Q: What does AMSET without the carriers' screening of phonons (r2SCAN's bands fitted to HSE06's, with spin-orbit coupling) give for Mg<sub>2</sub>SSe<sub>2</sub>Zn [Cmc2<sub>1</sub>]?
A: The relative contribution of polar optical phonons to hole scattering in the pure crystal at 900 K is 93 %, the ratio of the maximum p-type power factor along the best axis to the worst-axis power factor at the same carrier concentration (AMSET, 900 K) is 1.4, the peak thermoelectric power factor (PF) for holes along the most favorable axis calculated with AMSET at 900 K is 6.7 μW/(cm K²), the AMSET-predicted p-type electrical conductivity at a carrier density of 10¹⁹ cm⁻³ and T = 900 K is 4 S/cm and the μ<sub>p</sub> from AMSET at 900 K and 10¹⁹ holes/cm³ is 2 cm²/(V s).

Q: What does r2SCAN+rVV10 give for Cl<sub>7</sub>In<sub>3</sub>Th [Cm]?
A: The electron effective mass along the b axis is 0.41 m_0, the electron effective mass perpendicular to the ab plane is 2.1 m_0 and the electron m* (∥ a) is 3.0 m_0.

Task: estimate the r2SCAN meta-GGA result for wurtzite BeO [P6<sub>3</sub>mc] (under 2 GPa pressure).
Answer: lowest optical-branch frequency at the BZ center (negative for an imaginary mode) 338.9 cm-1, κ<sub>l</sub>,avg (300 K) 376.6 W m⁻¹ K⁻¹, phonon thermal conductivity κ<sub>ph</sub> in the plane normal to c at room temperature 378.1 W m⁻¹ K⁻¹, κ<sub>L</sub> along the c axis at room temperature 373.6 W m⁻¹ K⁻¹ and orientation-averaged phonon thermal conductivity at room temperature for isotopically pure material 385.5 W m⁻¹ K⁻¹
Measurements on BeO (bromellite, P63mc) at ambient pressure find a thermal conductivity of 370 W/(m K) (in the basal plane). Measurements on BeO (wurtzite, P63mc) at ambient pressure find a thermal conductivity of 250 W/(m K) (ceramic).

Task: estimate the DFT (PBEsol) result for the (001) surface of WV2O6 [P42/mnm] (8.6 Å film).
Answer: E<sub>vac</sub> − E<sub>F</sub> 3.7 eV

Task: estimate the r2SCAN+rVV10 result for As<sub>2</sub>CuLa<sub>6</sub> [P-62m].
Answer: net magnetic moment μ 0.0 μ_B/atom

Task: estimate the r2SCAN meta-GGA result for Tb(HCO<sub>2</sub>)<sub>3</sub> [R3m].
Answer: K/μ 2.43, longitudinal sound velocity 6.04 km s⁻¹, speed of sound (transverse waves) 3.11 km s⁻¹, mean sound velocity v<sub>m</sub> 3.49 km s⁻¹, characteristic Debye temperature Θ 490 K and κ<sub>L</sub>,min 1.5 W m⁻¹ K⁻¹

Q: What does r2SCAN meta-GGA give for a (11-2) slab of IrO<sub>5</sub>Y [C2/c]?
A: The E<sub>vac</sub> − E<sub>F</sub> is 6.1 eV.

Task: estimate the r2SCAN+rVV10 result for the 119Sn Mössbauer spectrum of BaBr<sub>6</sub>CaSn [P4<sub>2</sub>nm].
Answer: Sn IS vs. CaSnO<sub>3</sub> or SnO<sub>2</sub> 4.25 mm/s, quadrupole splitting ΔE<sub>Q</sub> of Sn 0.11 mm/s, V<sub>zz</sub>(Sn) -1.39 ×10²¹ V/m² and asymmetry parameter η of the Sn EFG tensor 0.04

Q: What does r2SCAN+rVV10 give for R-3m KLaS<sub>2</sub>(0001) on R-3m RbSmS<sub>2</sub>(0001), fit 2?
A: The interface separation energy is 1.24 J m⁻², the shortest nearest-neighbour distance across the interface is 3.24 angstrom and the potential step due to the interface dipole is 0.272 eV.

Task: estimate the r2SCAN meta-GGA result for Al<sub>5</sub>CuIrSr [Imm2].
Answer: N(E<sub>F</sub>) 0.27 per eV per atom

Task: estimate the r2SCAN+rVV10 result for AsCdLiS<sub>4</sub> [I-4].
Answer: 4d-projected electron count per Cd site in the occupied bands 10, centre of gravity of the occupied Cd 4d states with respect to the top of the valence band -7.47 eV, 4s-projected electron count per As site in the occupied bands 1.4, centre of gravity of the occupied As 4s states with respect to the top of the valence band -12.87 eV, 4p-projected electron count per As site in the occupied bands 2.7 and 3p-projected electron count per S site in the occupied bands 4.8

Q: What does r2SCAN meta-GGA give for ordered Mg<sub>0.5</sub>Zn<sub>0.5</sub>O [I-42d]?
A: The specific heat capacity at constant volume c<sub>V</sub> (T = 298 K) is 0.622 kJ/(kg K).

Task: estimate the DFT (PBEsol) result for LiHfPtTl [F-43m].
Answer: elastic stiffness coefficient c<sub>44</sub> 90.56 GPa, polycrystalline Poisson's ratio ν (Hill average) 0.311, aggregate compressional wave velocity V<sub>P</sub> 3.860 km s⁻¹, transverse acoustic velocity v<sub>T</sub> in polycrystalline form 2.022 km s⁻¹ and Debye temperature Θ<sub>D</sub> from the average sound velocity 261.5 K

Q: What does r2SCAN meta-GGA give for a (001) slab of As<sub>4</sub>CoNi [P2/m] (As-terminated, with Co beneath)?
A: The E<sub>vac</sub> − E<sub>F</sub> is 4.9 eV.

Task: estimate the r2SCAN meta-GGA result for Al<sub>4</sub>Ga<sub>3</sub>MgSr<sub>2</sub> [P-4m2].
Answer: 4s-projected electron count per Ga site in the occupied bands 1.1, barycentre of the filled part of the Ga 4s band referenced to the Fermi energy -6.97 eV, 4p-projected electron count per Ga site in the occupied bands 2.7, barycentre of the filled part of the Ga 4p band referenced to the Fermi energy -3.05 eV, 3p-projected electron count per Al site in the occupied bands 2.4 and barycentre of the filled part of the Al 3p band referenced to the Fermi energy -3.07 eV

Q: What does r2SCAN+rVV10 give for La<sub>2</sub>Te<sub>3</sub>Y [Immm]?
A: The Im ε<sub>inter</sub> at ħω = 0.5 eV is 13, the Im ε<sub>inter</sub> at ħω = 0.75 eV is 4.3, the Im ε<sub>inter</sub> at ħω = 1 eV is 2.8, the Im ε<sub>inter</sub> at ħω = 1.25 eV is 2.6, the Im ε<sub>inter</sub> at ħω = 1.5 eV is 3.0 and the Im ε<sub>inter</sub> at ħω = 2 eV is 3.5.